At the r2SCAN+rVV10 level, C20H16N2O in P-1 shows an electrons per atom (filled shells, C 2p) of 2.8, a band centre from the valence band top (filled shells, C 2p) of -4.74 eV, an electrons per atom (filled shells, H 1s) of 0.7, a band centre from the valence band top (filled shells, H 1s) of -5.39 eV, an electrons per atom (filled shells, O 2p) of 4.3 and a band centre from the valence band top (filled shells, O 2p) of -4.96 eV. According to r2SCAN+U, Ca2NpMoO6 in P21/c has an energy above hull of 58 meV/atom and a density of 6.38 g/cm³. According to r2SCAN0, LiAgBi2Se4 in P2/m, No. 10 has a calculated smallest direct gap of 2.237 eV. According to r²SCAN, Au2MgSiS4 in Pmn21, No. 31 has a static permittivity of 9.9. At the r²SCAN level, SmCr2Si2 in I4/mmm, No. 139 shows a bulk modulus of 99 GPa. According to r2SCAN+rVV10, LaCe2I6 in P-1, No. 2 has a calculated least direct gap of 0.40 eV and a calculated band gap with spin-orbit coupling of 0.21 eV. According to r²SCAN, Ta3ReSb12O32 in P1 has a volume of 13.3 Å³ per atom. According to r2SCAN with HSE06 band edges, CuAlTeSe in Cc, No. 9 has a p type limit above valence band of -0.12 eV and a n type limit below conduction band of 1.21 eV. At the HSE06 with spin–orbit coupling level, holes in Ag2MgGeS4 in I-4 shows a Seebeck coefficient at 600 K (doping 1e+18 per cm³) of 784 μV/K, a Seebeck coefficient at 600 K (doping 1e+19 per cm³) of 585 μV/K, a Seebeck coefficient at 600 K (doping 1e+20 per cm³) of 388 μV/K and a Seebeck coefficient at 600 K (doping 1e+21 per cm³) of 192 μV/K. At the r2SCAN+rVV10 level, amorphous Ge42As27Se31 (remark: a learned potential made the glass; this method failed its lab check; its conductivities tend to be low) shows a Allen-Feldman thermal conductivity at 300 K of 0.208 W/(m K) and a thermal diffusivity at 300 K of 0.137 mm²/s. According to r²SCAN, Rh7Bi in Fm-3m has an interband ε2 (3 eV) of 17 and an interband ε2 (5 eV) of 6.2. According to SCAN, PtCoO2 in R-3m (-1.2% biaxial strain in the (0001) plane) (remark: doubtful: the average over energy may be far from the value at the Fermi level itself, and can even change the other way) has a density of states within about 0.2 eV of the Fermi level of 0.144 states/eV per atom. According to r2SCAN+rVV10 with HSE06 band edges, interstitial Ba in Ba3P2Se8 in P21/c (in the growth that favours it most) (remark: further charges may be stable) has a formation energy with Fermi level in mid gap of 3.25 eV. According to PBEsol+DMFT, VRuPd2 in P4/mmm, No. 123 has a largest lasting moment of a d shell in the paramagnet of 0.262 μB, a largest instantaneous moment of a d shell of 1.916 μB and a mass enhancement of the quasiparticles of 1.249. At the rMS-RPBEl level, YNi2SiAs in Fmm2, No. 42 shows a density of states within about 0.4 eV of the Fermi level of 0.490 states/eV per atom. According to r2SCAN+rVV10, Tl2BaTiS4 in Pmn21, No. 31 has a mean Bader charge (Tl) of 0.58 e, a mean Bader charge (Ba) of 1.52 e, a mean Bader charge (Ti) of 1.79 e and a mean Bader charge (S) of -1.12 e.